{"formula": "tetragonal Ti4GaAl5", "sg": "P4/m", "xc": "r2SCAN", "dNN(Ti–Ga) [Å]": 2.66, "closest Al–Al contact distance [Å]": 2.68}
{"formula": "orthorhombic YIr2Al10", "sg": "Cmcm", "xc": "r2SCAN", "dNN(Ir–Al) [Å]": 2.57, "closest Al–Al contact distance [Å]": 2.64, "dNN(Y–Al) [Å]": 3.12}
{"formula": "orthorhombic MgB", "sg": "Fmmm", "xc": "r2SCAN", "closest B–B contact distance [Å]": 1.80, "dNN(Mg–B) [Å]": 2.44}
{"formula": "Tl3BiSc2S6", "sg": "C2/m", "xc": "r2SCAN", "dNN(Sc–S) [Å]": 2.61, "dNN(Bi–S) [Å]": 2.79, "dNN(Tl–S) [Å]": 3.12}
{"formula": "Cs2BaOs3O12", "sg": "R-3m", "xc": "r2SCAN", "dNN(Os–O) [Å]": 1.77, "dNN(Ba–O) [Å]": 2.78, "dNN(Cs–O) [Å]": 3.00}
{"formula": "orthorhombic BaVSi2O7", "sg": "Cmcm", "xc": "r2SCAN+U", "dNN(Si–O) [Å]": 1.60, "dNN(V–O) [Å]": 1.60, "dNN(Ba–O) [Å]": 2.75}
{"formula": "tetragonal Sc2Ti2Sn2O", "sg": "I4/mmm", "xc": "r2SCAN", "dNN(Ti–O) [Å]": 2.10, "dNN(Sc–O) [Å]": 2.31, "dNN(Ti–Sn) [Å]": 2.96}
{"formula": "orthorhombic Ce3PS2", "sg": "Immm", "xc": "r2SCAN", "dNN(Ce–P) [Å]": 2.91, "dNN(Ce–S) [Å]": 2.93}
{"formula": "Cs2CuBrCl3", "sg": "I4mm", "xc": "r2SCAN+U+rVV10", "dNN(Cu–Cl) [Å]": 2.28, "dNN(Cu–Br) [Å]": 2.44, "dNN(Cs–Cl) [Å]": 3.41}
{"formula": "tetragonal Na2SnF6", "sg": "P42/mnm", "xc": "r2SCAN", "dNN(Sn–F) [Å]": 1.98, "dNN(Na–F) [Å]": 2.24}
{"formula": "Tc2MnBe16", "sg": "R3m", "xc": "r2SCAN", "closest Be–Be contact distance [Å]": 2.06, "dNN(Mn–Be) [Å]": 2.20, "dNN(Tc–Be) [Å]": 2.38}
{"formula": "orthorhombic Ba2CaTe3", "sg": "Fddd", "xc": "r2SCAN+rVV10", "dNN(Ca–Te) [Å]": 3.25, "dNN(Ba–Te) [Å]": 3.41}
{"formula": "LaBi3Ti3O12", "sg": "Pc", "xc": "r2SCAN", "dNN(Ti–O) [Å]": 1.76, "dNN(Bi–O) [Å]": 2.19, "dNN(La–O) [Å]": 2.46}
{"formula": "tetragonal WNiRhIr", "sg": "I-4m2", "xc": "r2SCAN", "dNN(Ni–Rh) [Å]": 2.66, "dNN(W–Ir) [Å]": 2.66, "dNN(W–Rh) [Å]": 2.66}
{"formula": "orthorhombic PbAsO2Cl", "sg": "P212121", "xc": "r2SCAN", "dNN(As–O) [Å]": 1.73, "dNN(Pb–O) [Å]": 2.36, "dNN(Pb–Cl) [Å]": 2.82}
{"formula": "trigonal Sr3Ga3Ge2SbO14", "sg": "P321", "xc": "r2SCAN", "dNN(Ge–O) [Å]": 1.72, "dNN(Ga–O) [Å]": 1.83, "dNN(Sb–O) [Å]": 1.99, "dNN(Sr–O) [Å]": 2.53}